First-principles data

Compound & Symmetry & Functional & Result \\
\hline
C$_{5}$H$_{10}$BrN$_{3}$O & P-1 & r2SCAN+rVV10 & number of electrons in occupied 2p states per N atom 3.6; occupied N 2p band centre relative to the VBM -5.95 eV; number of electrons in occupied 4p states per Br atom 5.7; occupied Br 4p band centre relative to the VBM -1.65 eV \\
AmRa$_{2}$S$_{6}$ & P4$_{2}$/nmc & r2SCAN+rVV10 & number of electrons in occupied 6d states per Am atom 2.3; number of electrons in occupied 5f states per Am atom 6.3; occupied Am 5f band centre relative to the VBM -1.19 eV; number of electrons in occupied 3p states per S atom 4.7; occupied S 3p band centre relative to the VBM -2.53 eV \\
Sc$_{4}$CON$_{2}$ & I4/mmm & r²SCAN & number of electrons in occupied 2p states per N atom 4.3; nitrogen 2p band centre (filled states only, Fermi level at zero) -2.85 eV \\
BaFeRuAs2 & I-4m2 & r²SCAN & number of electrons in occupied 4s states per As atom 1.7; arsenic 4s band centre (filled states only, Fermi level at zero) -11.64 eV; number of electrons in occupied 4p states per As atom 4.0; arsenic 4p band centre (filled states only, Fermi level at zero) -3.81 eV \\
MnBaKO$_{4}$ & Pnma & r2SCAN+U & number of electrons in occupied 3p states per K atom 6.0; occupied K 3p band centre relative to the VBM -12.95 eV; number of electrons in occupied 5p states per Ba atom 5.9; occupied Ba 5p band centre relative to the VBM -11.24 eV; number of electrons in occupied 3d states per Mn atom 4.8; occupied Mn 3d band centre relative to the VBM -4.41 eV \\
SnAg$_{2}$CeBr$_{8}$ & P2/m & r2SCAN+rVV10 & number of electrons in occupied 4d states per Ag atom 9.9; silver 4d band centre (filled states only, Fermi level at zero) -2.75 eV; number of electrons in occupied 5d states per Ce atom 1.7; number of electrons in occupied 5s states per Sn atom 1.7 \\
Mg4Pd5Sn6 & R3m & r²SCAN & number of electrons in occupied 4d states per Pd atom 9.4; palladium 4d band centre (filled states only, Fermi level at zero) -3.55 eV; number of electrons in occupied 5s states per Sn atom 1.5; tin 5s band centre (filled states only, Fermi level at zero) -7.39 eV; number of electrons in occupied 5p states per Sn atom 2.9; tin 5p band centre (filled states only, Fermi level at zero) -2.87 eV \\
Ag$_{2}$BaSiO$_{4}$ & I222 & r²SCAN & number of electrons in occupied 4d states per Ag atom 9.8; occupied Ag 4d band centre relative to the VBM -2.95 eV; number of electrons in occupied 5p states per Ba atom 5.9; occupied Ba 5p band centre relative to the VBM -12.33 eV; number of electrons in occupied 3p states per Si atom 0.9; occupied Si 3p band centre relative to the VBM -5.24 eV \\
Hf5Ge3P & P63/mcm & r²SCAN & number of electrons in occupied 3p states per P atom 3.6; phosphorus 3p band centre (filled states only, Fermi level at zero) -4.48 eV \\
Pd4AlSi & Pnma & r²SCAN & number of electrons in occupied 4d states per Pd atom 9.3; palladium 4d band centre (filled states only, Fermi level at zero) -3.41 eV; number of electrons in occupied 3p states per Al atom 2.1; aluminum 3p band centre (filled states only, Fermi level at zero) -3.65 eV; number of electrons in occupied 3p states per Si atom 2.6; silicon 3p band centre (filled states only, Fermi level at zero) -4.35 eV \\
CuPd$_{4}$BaSb$_{2}$ & R-3m & r²SCAN & number of electrons in occupied 5p states per Ba atom 6.0; barium 5p band centre (filled states only, Fermi level at zero) -13.63 eV; number of electrons in occupied 4d states per Pd atom 9.4; palladium 4d band centre (filled states only, Fermi level at zero) -3.07 eV; number of electrons in occupied 3d states per Cu atom 9.8; copper 3d band centre (filled states only, Fermi level at zero) -2.21 eV \\
Cr$_{2}$WV$_{3}$ & P4/mmm & r²SCAN & number of electrons in occupied 3d states per V atom 3.9; vanadium 3d band centre (filled states only, Fermi level at zero) -1.57 eV; number of electrons in occupied 5d states per W atom 5.1; tungsten 5d band centre (filled states only, Fermi level at zero) -2.28 eV; number of electrons in occupied 3d states per Cr atom 5.2; chromium 3d band centre (filled states only, Fermi level at zero) -1.59 eV \\
Mg$_{4}$SiS$_{6}$ & Cc & r²SCAN & number of electrons in occupied 3p states per Si atom 2.3; number of electrons in occupied 3p states per S atom 5.2; occupied S 3p band centre relative to the VBM -1.97 eV \\
Sn$_{4}$GaCu$_{3}$Sr$_{2}$ & P-4m2 & r²SCAN & number of electrons in occupied 5s states per Sn atom 1.5; tin 5s band centre (filled states only, Fermi level at zero) -7.47 eV; number of electrons in occupied 5p states per Sn atom 3.2; tin 5p band centre (filled states only, Fermi level at zero) -2.79 eV \\
Mg$_{23}$Ce$_{6}$As & Fm-3m & r²SCAN & number of electrons in occupied 4p states per As atom 3.7; arsenic 4p band centre (filled states only, Fermi level at zero) -2.65 eV \\
NiSrGeSi$_{2}$ & I4mm & r²SCAN & number of electrons in occupied 3d states per Ni atom 8.9; nickel 3d band centre (filled states only, Fermi level at zero) -2.49 eV; number of electrons in occupied 4s states per Ge atom 1.5; germanium 4s band centre (filled states only, Fermi level at zero) -8.65 eV; number of electrons in occupied 4p states per Ge atom 3.1; germanium 4p band centre (filled states only, Fermi level at zero) -3.43 eV \\
Ni$_{2}$S & C2/c & r²SCAN & number of electrons in occupied 3d states per Ni atom 8.9; nickel 3d band centre (filled states only, Fermi level at zero) -2.19 eV; number of electrons in occupied 3p states per S atom 4.6; sulfur 3p band centre (filled states only, Fermi level at zero) -6.56 eV \\
Sn$_{3}$GaMg$_{4}$ & Pmm2 & r²SCAN & number of electrons in occupied 5p states per Sn atom 3.5; tin 5p band centre (filled states only, Fermi level at zero) -3.09 eV \\
MnKRb$_{2}$Cl$_{6}$ & P2$_{1}$/c & r2SCAN+U+rVV10 & number of electrons in occupied 4p states per Rb atom 6.0; occupied Rb 4p band centre relative to the VBM -9.10 eV; number of electrons in occupied 3p states per K atom 6.0; occupied K 3p band centre relative to the VBM -11.92 eV; number of electrons in occupied 3d states per Mn atom 5.0; occupied Mn 3d band centre relative to the VBM -3.83 eV \\
PtPd$_{3}$Y$_{4}$ & Pm & r²SCAN & number of electrons in occupied 4d states per Y atom 1.9; yttrium 4d band centre (filled states only, Fermi level at zero) -2.37 eV; number of electrons in occupied 4d states per Pd atom 9.3; palladium 4d band centre (filled states only, Fermi level at zero) -3.40 eV; number of electrons in occupied 5d states per Pt atom 9.0; platinum 5d band centre (filled states only, Fermi level at zero) -3.55 eV \\
Al$_{2}$Ag$_{3}$Yb & Cmmm & r²SCAN & number of electrons in occupied 3p states per Al atom 2.6; aluminum 3p band centre (filled states only, Fermi level at zero) -3.16 eV \\
RuLa$_{4}$Te$_{3}$ & P2/c & r2SCAN+rVV10 & number of electrons in occupied 5d states per La atom 2.0; lanthanum 5d band centre (filled states only, Fermi level at zero) -2.63 eV; number of electrons in occupied 4f states per La atom 0.2; lanthanum 4f band centre (filled states only, Fermi level at zero) -2.15 eV; number of electrons in occupied 4d states per Ru atom 7.4; ruthenium 4d band centre (filled states only, Fermi level at zero) -2.08 eV \\
RuTl$_{2}$KBr$_{8}$ & P2/m & r2SCAN+rVV10 & number of electrons in occupied 3p states per K atom 6.0; potassium 3p band centre (filled states only, Fermi level at zero) -13.27 eV; number of electrons in occupied 6s states per Tl atom 1.6; thallium 6s band centre (filled states only, Fermi level at zero) -5.19 eV; number of electrons in occupied 6p states per Tl atom 1.2; number of electrons in occupied 4d states per Ru atom 6.9 \\
Zr2Te & Pnma & r²SCAN & number of electrons in occupied 4d states per Zr atom 3.3; zirconium 4d band centre (filled states only, Fermi level at zero) -1.91 eV; number of electrons in occupied 5s states per Te atom 1.6; tellurium 5s band centre (filled states only, Fermi level at zero) -13.11 eV; number of electrons in occupied 5p states per Te atom 4.2; tellurium 5p band centre (filled states only, Fermi level at zero) -5.00 eV \\